Simulation summary

ZnInGaTeSe3 (space group P1), electrons | HSE06 + SOC | 900 K Seebeck coefficient when doped to 1e+18 carriers per cubic centimeter: -432 μV/K | 900 K Seebeck coefficient when doped to 1e+19 carriers per cubic centimeter: -245 μV/K | 900 K Seebeck coefficient when doped to 1e+20 carriers per cubic centimeter: -119 μV/K
LaP₃O₉ (space group C222₁, orthorhombic), n-type carriers | r2SCAN + SOC (remark: The electrons are so heavy that they may hop rather than move in bands, which the calculation assumes) | 900 K Seebeck coefficient when doped to 1e+18 carriers per cubic centimeter: -845 μV/K | 900 K Seebeck coefficient when doped to 1e+19 carriers per cubic centimeter: -646 μV/K | 900 K Seebeck coefficient when doped to 1e+20 carriers per cubic centimeter: -448 μV/K | 900 K Seebeck coefficient when doped to 1e+21 carriers per cubic centimeter: -248 μV/K